DFT results

With hybrid DFT (HSE06), we obtain for CaZrN₂ (#166) a scattering efficiency of the strongest Raman line above 50 cm⁻¹ in HSE06 of 501.9 10⁻⁹ per cm and steradian, a scattering efficiency of all the Raman lines above 50 cm⁻¹, longitudinal ones aside, in HSE06 of 844.8 10⁻⁹ per cm and steradian, a share of the strongest Raman line in the spectrum's area, in HSE06 of 59 % and a highest vibration at Γ, without the longitudinal shift, in HSE06 of 625 cm⁻¹.